First-principles data

compound	space group	system	functional	result	observed
SrCu<sub>4</sub>SbP<sub>2</sub>	P4/mmm	-	r²SCAN	elastic constant C<sub>11</sub> 148 GPa; elastic constant C<sub>12</sub> 21.5 GPa; elastic constant C<sub>13</sub> 57.2 GPa; elastic constant C<sub>33</sub> 90.7 GPa; elastic constant C<sub>44</sub> 44.8 GPa; elastic constant C<sub>66</sub> 26.1 GPa	-
CaIrPtSi<sub>2</sub>	Cmme	-	r2SCAN+SOC	mean density of states in a window of roughly ±0.4 eV centred on E<sub>F</sub> 0.348 states/eV per atom	-
pyrite platinum diphosphide	-	-	r²SCAN	principal EFG component V<sub>zz</sub> at the P site 2.74 ×10²¹ V/m²; (V<sub>xx</sub> − V<sub>yy</sub>)/V<sub>zz</sub> at the P site 0.00	-
CaHgCdF<sub>6</sub>	P4<sub>2</sub>nm	-	r²SCAN	energy spacing of the two uppermost valence bands 0.00 eV	-
Zr5GaSb2	I4/mcm	-	r²SCAN	cell volume per atom 21 Å^3/atom	-
LaPtSbO<sub>6</sub>	P312	-	MACE-MPA-0 (machine-learned potential)	lowest optical phonon frequency at Γ (imaginary shown as negative) 104.5 cm-1	-
KLiPuO3	P21/m	-	r²SCAN	density of states effective mass for electrons 12 m₀; effective conduction band density of states (300 K) 1.1e+21 cm⁻³; energy of the next same-spin conduction band above the lowest conduction band 0.00 eV; absolute energy difference between the majority- and minority-spin conduction band edges 1.19 eV; hole effective mass 2.3 m₀; density of states effective mass of holes 4.2 m₀	-
BeP2O6	P21/c	-	r2SCAN shifted to the HSE06 gap	RI (long-wavelength limit) 1.56; ε<sub>inf</sub> 2.43; n(589 nm) 1.57; long-wavelength birefringence 0.025; Δn(589 nm) 0.025; Abbe number 93	-
RbAsTe<sub>2</sub>	R3m	-	PET-OMAD-S (machine-learned potential)	bulk modulus B 29 GPa	-
moissanite-6H (silicon carbide)	-	-	optB86b-vdW	heat of formation -0.3 eV/atom	formation enthalpy -65.2 kJ/mol (6H, 298 K)
InGaS<sub>3</sub>	Cmc2<sub>1</sub>	sulfur-on-indium antisite (SIn)	r2SCAN+rVV10 with HSE06 band edges	zero-phonon line energy E<sub>ZPL</sub> for capture of an electron by the defect with charge 0 1.38 eV; lattice relaxation energy for electron capture by the 0 charge state 0.68 eV; average phonon energy ⟨ħω⟩ for electron trapping at a defect of charge 0 25 meV; lower bound on the Huang–Rhys factor S for electron capture in charge state 0 27.8; classical electron capture barrier for charge state 0 0.18 eV; emission peak energy for radiative electron capture in charge state 0 0.70 eV	-
CoSbP	P2<sub>1</sub>/c	-	r²SCAN	elastic constant C<sub>46</sub> -29.6 GPa	-